Calculated properties

[MACE-MPA-0 (machine-learned potential)] Zr3Ni in Pm-3n, no. 223: volume of the conventional unit cell = 155.7 Å³, number of formula units Z = 2
[r2SCAN] Al2GaP2As in Imm2, no. 44: volume of the conventional unit cell (12 atoms) = 254.2 Å³, volume per atom = 21.18 Å³
[r²SCAN+D3(BJ)-ATM] BaMoSbO6 in P312: volume of the conventional unit cell (Z = 1) = 139.5 Å³, volume per atom = 15.50 Å³
[LAK] Ti4NiZn in P4/mmm: volume of the conventional unit cell = 95.37 Å³, number of atoms in the cell = 6, volume per atom = 15.89 Å³